{"formula": "Ca2CdAs2", "sg": "Cmc21", "case": "temperature: 300", "xc": "Boltzmann equation in PET-MAD, on a structure that the potential relaxed and DFT didn't", "coherence (tunnelling) conductivity normalised to total κ_L at room temperature (BTE, MLIP force constants) [%]": 11, "4ph share of the total scattering rate of heat-carrying phonons at room temperature (phonon BTE with an ML potential) [%]": 7, "Λ at κ_cum/κ_L = 0.5 (MLP-based phonon BTE, 300 K) [nm]": 22.6}
{"formula": "BAs", "sg": "Fmm2", "xc": "rev-vdW-DF2", "ρ [g/cm³]": 3.736, "mean nearest-neighbour distance [Å]": 1.957, "a [Å]": 3.396, "lattice constant c [Å]": 5.865, "average of the 3 shortest interatomic distances from the As site [Å]": 1.958, "measured": "BAs (F-43m): density 5.22 g/cm³"}
{"formula": "AuAlTe₂ (112̄0)", "sg": "P3m1", "case": "8.8 Å film", "xc": "PBEsol", "surface formation energy [J m⁻²]": -0.02}
{"formula": "Ta₂Nb₄C₃N₃", "sg": "Pm", "case": "1 + 1 superlattice", "xc": "MACE-MPA-0 (machine-learned potential)", "Voigt–Reuss–Hill shear modulus [GPa]": 115.3, "VRH-averaged elastic modulus E [GPa]": 309.6}
{"formula": "ZnGa2", "sg": "Fm-3m", "xc": "PBE", "density of electronic states g(E) within roughly 0.2 eV on either side of the Fermi level [states/eV per atom]": 0.348}
{"formula": "RbV₂As₂", "sg": "I4/mmm", "xc": "r2SCAN+rVV10", "net magnetization [μ_B/atom]": 0.00}
{"formula": "CeCo2Ni", "sg": "R-3m", "xc": "r²SCAN", "formation energy [eV per atom]": -0.18}
{"formula": "SnP₂O₇", "sg": "R3̄", "xc": "HSE06", "calculated E_g^dir [eV]": 6.70}
{"formula": "Rb₂Ni₃O₄", "sg": "R3̄m", "case": "element: Ni", "xc": "PBEsol, harmonic", "lowest non-acoustic phonon frequency at Γ using the PBEsol functional (negative values denote imaginary modes) [1/cm]": 74, "PBEsol maximum zone-center phonon frequency without the nonanalytic term [1/cm]": 643, "lowest phonon frequency at cell-doubling q-points (PBEsol, negative if imaginary) [1/cm]": 28, "PBEsol frequency of the most unstable phonon mode (negative, or 0 if no mode is unstable) [1/cm]": 0, "upper edge of the PBEsol phonon spectrum [1/cm]": 643, "average phonon frequency (PBEsol) [1/cm]": 302}
{"formula": "Rb₃Co₂O₅", "sg": "P2₁/m", "xc": "r2SCAN+U", "ρ [g/cm³]": 4.06, "energy above the convex hull of competing phases [meV/atom]": 21}
{"formula": "LaAuGeH", "sg": "P3̄m1", "xc": "r²SCAN", "electron-phonon resistivity at 300 K [micro-ohm cm]": 78.0}
{"formula": "Na3ScF6", "sg": "Fm-3m", "xc": "r2SCAN+rVV10", "remark": "without LO-TO splitting", "highest phonon wavenumber at q = 0 (without LO–TO splitting) [1/cm]": 578}
{"formula": "AgAlP₂S₆", "sg": "C2", "xc": "r2SCAN, averaged at 300 K", "mean hole effective mass m_h* [m_0]": 0.91}
{"formula": "BaAuBO₃", "sg": "C2/c", "xc": "r²SCAN", "volume [Å3/atom]": 16.5}
{"formula": "Li₄NiCo₃O₈", "sg": "R3̄m", "xc": "r²SCAN", "ρ [g/cm³]": 5.06, "energy above the convex hull of competing phases [meV/atom]": 5, "E_coh [eV per atom]": 4.69, "total DOS at the Fermi energy [per eV per atom]": 0.22}
{"formula": "Ag3NbS4", "sg": "P-43m", "xc": "PET-MAD-S 1.6 (machine-learned potential)", "volume [Å3/atom]": 28.2}